DFT results

Within DFT-r2SCAN, the 99Ru Mössbauer spectrum of Y6Ru5Pt (Immm) is found to have a mean IS (vs. metallic Ru) of -0.21 mm/s. The 99Ru Mössbauer spectrum of CuRu2O6 (C2) was studied in DFT-r2SCAN, where its mean IS (vs. metallic Ru) equals -0.05 mm/s. The 99Ru Mössbauer spectrum of TaRu3 (P-6m2) was studied in DFT-r2SCAN, where its mean IS (vs. metallic Ru) equals 0.01 mm/s. The 99Ru Mössbauer spectrum of GdRu2 (P63/mmc) was studied in DFT-r2SCAN, where its mean IS (vs. metallic Ru) equals 0.13 mm/s. Ru-99 Moessbauer spectrometry of Ru3Mn3V2 (R3m) was studied in DFT-r2SCAN, where its mean IS (vs. metallic Ru) equals -0.04 mm/s. Within DFT-r2SCAN, Ru-99 Moessbauer spectrometry of Ru4CaSi2 (Cmmm) is found to have a mean IS (vs. metallic Ru) of -0.07 mm/s. Within DFT-r2SCAN, the 99Ru Mössbauer spectrum of Ru5AlSi4 (P4/mmm) is found to have a mean IS (vs. metallic Ru) of -0.43 mm/s. Within DFT-r2SCAN, the 99Ru Mössbauer spectrum of Sc3HfRu4 (R-3m) is found to have a mean IS (vs. metallic Ru) of -0.11 mm/s. Within DFT-r2SCAN, Ru-99 Moessbauer spectrometry of Ru5ZrSc4 (P4/mmm) is found to have a mean IS (vs. metallic Ru) of -0.11 mm/s.